Task: estimate the GGA-PBEsol result for tetragonal VLaO4.
Answer: cell volume (Z = 4) 359.1 Å³

Task: estimate the r2SCAN meta-GGA result for Sn3Au2 (P6_3/mmc).
Answer: cell volume 243.3 Å³, number of formula units Z 2 and volume per atom 24.33 Å³

Q: What does r2SCAN meta-GGA give for WNb11RhBi3O36 (P1)?
A: The unit cell volume (Z = 1) is 674.4 Å³.

Task: estimate the DFT-LDA result for Pt5Y (P6/mmm).
Answer: unit cell volume 104.2 Å³ and number of atoms in the cell 6

Task: estimate the r2SCAN meta-GGA result for Ta2VC2 (R-3m).
Answer: cell volume V (hexagonal axes, Z = 3) 178.2 Å³

Task: estimate the r²SCAN-L result for chalcopyrite AlCuS2.
Answer: volume of the conventional unit cell (16 atoms) 293.9 Å³

Q: What does GGA-PBEsol give for Ge2SnSiO8 (Imm2)?
A: The volume of the unit cell (24 atoms) is 233.2 Å³.

Q: What does r2SCAN meta-GGA give for TiSnSe4 (P-42c)?
A: The volume of the conventional unit cell (12 atoms) is 361.4 Å³.